r2SCAN+U gives MnVP2O7 (space group C2, no. 5) an other spins edge below the valence band top of 1.81 eV and an other spins edge above the conduction band bottom of 0.13 eV.
DFT-HSE06 predicts that K2(H3PO4)(SeO4) (space group Pc, no. 7) has a volume of 13.9 Å³ per atom.
DFT-r2SCAN predicts that Mg2ZrRh4Ge (space group P4/mmm, no. 123) has a plasma frequency of 3.43 eV, a rms Fermi velocity of 5.35 ×10⁵ m/s, a resistivity times mean free path of 25.0 ×10⁻¹⁶ Ω m², a lowest plasma frequency of 3.32 eV, a highest plasma frequency of 3.64 eV and a resistivity times mean free path along best axis of 19.8 ×10⁻¹⁶ Ω m².
DFT-r2SCAN predicts that a dilute Al impurity in D023 MnPd3 (remark: it replaces Mn; with a chemical potential of -1.28 eV for the replaced atom) has a heat of solution from its element of -2.28 eV.
HSE06 + SOC predicts that In0.5Al0.125Ga0.375As/In0.25Al0.75As0.8125Sb0.1875 on InP(001) has an electron barrier from the first layer into the second of 0.742 eV, a hole barrier from the first layer into the second of 0.0852 eV, a theoretical first layer's gap of 0.825 eV and a theoretical second layer's gap of 1.65 eV.
r2SCAN+rVV10 gives Cs2Na2P2Se6 (space group C2/m) a hole mass (along b) of 0.62 m_e, a hole mass (along a) of 0.99 m_e and a hole mass (normal to the ab plane) of 17 m_e.
r2SCAN+rVV10 predicts that Cs3LaY2S6 (space group C2/m, no. 12) has an elastic constant (C46) of 9.9 GPa.
DFT-HSE06 predicts that TiAgF6 (space group P-1, no. 2) (+1% biaxial strain in the (001) plane) has a lowest optical phonon at the zone centre (negative if imaginary) of 48.47 cm⁻¹.